* orthorhombic SbO<sub>2</sub> (space group Pnna): r2SCAN unit cell volume 316.1 Å³, number of atoms in the cell 24
* SrCaYBiO6 (space group P-1): r2SCAN conventional cell volume (20 atoms) 286.8 Å³
* Heusler AlRu<sub>2</sub>Ti (space group Fm-3m): PBE volume of the conventional unit cell 225.5 Å³, number of atoms in the cell 16
* Hf2Se3 (space group C2/m): r2SCAN cell volume 450.0 Å³, number of formula units Z 4, volume per atom 22.50 Å³
* tetragonal SnInNi (space group I4/mmm): HSE06 unit cell volume (12 atoms) 231.2 Å³, volume per atom 19.27 Å³
* cubic ZnPd<sub>2</sub>Lu (space group Fm-3m): r2SCAN conventional cell volume (16 atoms) 271.0 Å³
* hexagonal Ti<sub>3</sub>Te (space group P6<sub>3</sub>/mmc): PBEsol unit cell volume (8 atoms) 136.0 Å³, volume per atom 17.00 Å³
* AlInGaTe3 (space group C2/m): LDA unit-cell volume 618.5 Å³, number of atoms in the cell 24, volume per atom 25.77 Å³
* orthorhombic Au<sub>3</sub>AgPd<sub>2</sub>Cr<sub>2</sub> (space group Fmmm): r2SCAN+rVV10 volume of the conventional unit cell (Z = 4) 508.8 Å³
* triclinic MnCo<sub>3</sub>F<sub>12</sub> (space group P-1): r2SCAN+U unit cell volume (Z = 2) 382.1 Å³
* hexagonal ZrHfN<sub>2</sub> (space group P-6m2): PBEsol conventional cell volume 46.27 Å³, number of formula units Z 1
* HfZr2O6 (space group P21/c): HSE06 volume of the conventional unit cell (Z = 4) 419.8 Å³
* monoclinic Cu<sub>3</sub>Cs<sub>4</sub>F<sub>10</sub> (space group C2/m): r2SCAN+U cell volume V 619.8 Å³, number of atoms in the cell 34
* rhombohedral ScBN<sub>2</sub> (space group R3m): MACE-MPA-0 (machine-learned potential) volume of the unit cell (hexagonal axes, 24 atoms) 237.7 Å³
* TeS2O8 (space group C2/c): r2SCAN+rVV10 unit cell volume (44 atoms) 587.8 Å³, volume per atom 13.36 Å³
* cubic Rh<sub>7</sub>V (space group Fm-3m): PET-OMat-S (machine-learned potential) unit cell volume (32 atoms) 444.8 Å³